DFT results

When TaNbC2 (Imm2) is calculated with GGA-PBE, the conventional cell volume (8 atoms) is 93.00 Å³.
When B1 RbF is calculated with GGA-PBEsol, the volume of the unit cell is 176.5 Å³ and the number of formula units Z is 4.
We ran r2SCAN+U+rVV10 on Tl3MnCl5 (I4/mcm) and found that its volume of the conventional unit cell (Z = 4) is 997.6 Å³.
We ran GGA-PBE on ZrHfO4 (P21) and found that its volume of the unit cell is 142.2 Å³, its number of atoms in the cell is 12 and its volume per atom is 11.85 Å³.
When HfMoZrNbO8 (P2) is calculated with GGA-PBEsol, the unit cell volume (12 atoms) is 161.4 Å³.
When Mg3HfCo8 (P3m1) is calculated with GGA-PBEsol, the unit cell volume is 152.4 Å³ and the number of formula units Z is 1.
We ran GGA-PBEsol on Rb4AuBr2Cl (P2/m) and found that its conventional cell volume is 311.8 Å³ and its number of formula units Z is 1.
We ran GGA-PBEsol on NaMoO3 (R-3c) and found that its cell volume (hexagonal axes) is 342.6 Å³, its number of formula units Z is 6 and its volume per atom is 11.42 Å³.
We ran HSE06 hybrid DFT on Cu2CdSiTeS3 (Cm) and found that its unit cell volume is 343.0 Å³ and its number of formula units Z is 2.
We ran PET-OMat-S (machine-learned potential) on Sc4Zn3Si (R-3m) and found that its cell volume (hexagonal axes, Z = 3) is 442.5 Å³ and its volume per atom is 18.44 Å³.
When MnFeCo2 (P4/mmm) is calculated with OFR2, the unit cell volume (4 atoms) is 45.00 Å³.
When ordered WTaSe0.5S0.5Te3 (Pm) is calculated with GGA-PBE (remark: doubtful: it relaxed to a cell whose proportions differ from the given one's by over 8%), the unit cell volume is 331.3 Å³ and the number of atoms in the cell is 12.
When ZrV2Mo3 (P2/m) is calculated with HISS, the volume of the unit cell is 93.02 Å³, the number of atoms in the cell is 6 and the volume per atom is 15.50 Å³.
We ran r2SCAN meta-GGA on Ga5NAs4 (Imm2) and found that its conventional cell volume (20 atoms) is 400.9 Å³.
We ran SevenNet-l3i5+D3(BJ) (machine-learned potential) on GeSiO4 (P2_1/c) and found that its cell volume V is 103.8 Å³, its number of formula units Z is 2 and its volume per atom is 8.648 Å³.
We ran PET-OMAD-S (machine-learned potential) on bcc K and found that its unit cell volume (2 atoms) is 141.2 Å³ and its volume per atom is 70.58 Å³.
We ran r2SCAN+rVV10 on SrZnCl4 (I4_1/a) and found that its cell volume V is 597.1 Å³ and its number of formula units Z is 4.
We ran PET-OMat-S (machine-learned potential) on Ta3Pt2 (Fmmm) and found that its volume of the conventional unit cell is 344.9 Å³ and its number of atoms in the cell is 20.
When MgZr3N (Pm-3m) is calculated with SevenNet-0 (machine-learned potential), the unit-cell volume (5 atoms) is 95.35 Å³.
When TaW7 (Im-3m) is calculated with GGA-PBE, the unit cell volume (16 atoms) is 262.1 Å³.
When ordered Sc0.5Al0.5N (P4/mmm) is calculated with PET-OMat-S (machine-learned potential), the volume of the conventional unit cell (4 atoms) is 40.83 Å³.
We ran r2SCAN+rVV10 on MgRuO4 (P2/c) and found that its volume of the unit cell is 126.8 Å³ and its number of atoms in the cell is 12.
We ran GGA-PBEsol on Pb4HgTe5 (C2/m) and found that its volume of the unit cell (20 atoms) is 643.4 Å³ and its volume per atom is 32.17 Å³.
When NaSr2InI4Br2 (P1) is calculated with MACE-MPA-0 (machine-learned potential), the cell volume V is 436.7 Å³ and the number of atoms in the cell is 10.